Simulation summary

Within r²SCAN, NbMoS3 in P21/m is found to have a volume-normalized absorption cross-section of a small spherical particle in water, averaged over λ = 700–1350 nm of 6.7 μm² per μm³ and a volume-normalized absorption cross-section of a small spherical particle in water, averaged over λ = 400–700 nm of 11.5 μm² per μm³.

NiLi2Ge in F-43m, #216 (wavelength: 633, thickness: 10) was studied in PBEsol, where its volume-normalized absorption cross-section of a small spherical particle in water, averaged over λ = 700–1350 nm equals 5.6 μm² per μm³ and its average interband ε2 from 800 to 2500 nm equals 12.8.

PtCa3 in P6322, #182 was studied in r²SCAN, where its volume-normalized absorption cross-section of a small spherical particle in water, averaged over λ = 700–1350 nm equals 6.5 μm² per μm³ and its volume-normalized absorption cross-section of a small spherical particle in water, averaged over λ = 400–700 nm equals 57.3 μm² per μm³.

Within r2SCAN+rVV10, AuNbTi2 in P42/mmc, #131 is found to have a volume-normalized absorption cross-section of a small spherical particle in water, averaged over λ = 700–1350 nm of 2.7 μm² per μm³ and a volume-normalized absorption cross-section of a small spherical particle in water, averaged over λ = 400–700 nm of 15.7 μm² per μm³.

Within r²SCAN, Pd2LuCa in Fm-3m, #225 is found to have a volume-normalized absorption cross-section of a small spherical particle in water, averaged over λ = 700–1350 nm of 3.8 μm² per μm³ and a volume-normalized absorption cross-section of a small spherical particle in water, averaged over λ = 400–700 nm of 39.5 μm² per μm³.

Within r²SCAN, AlNiY in P-62m, #189 is found to have a volume-normalized absorption cross-section of a small spherical particle in water, averaged over λ = 700–1350 nm of 7.0 μm² per μm³ and a volume-normalized absorption cross-section of a small spherical particle in water, averaged over λ = 400–700 nm of 15.4 μm² per μm³.

Within r²SCAN, Pd2MgLu in R-3m, #166 is found to have a volume-normalized absorption cross-section of a small spherical particle in water, averaged over λ = 700–1350 nm of 4.3 μm² per μm³ and a volume-normalized absorption cross-section of a small spherical particle in water, averaged over λ = 400–700 nm of 33.5 μm² per μm³.

Within r²SCAN, Zn3Ni in Fm-3m, #225 is found to have a volume-normalized absorption cross-section of a small spherical particle in water, averaged over λ = 700–1350 nm of 5.9 μm² per μm³ and a volume-normalized absorption cross-section of a small spherical particle in water, averaged over λ = 400–700 nm of 15.7 μm² per μm³.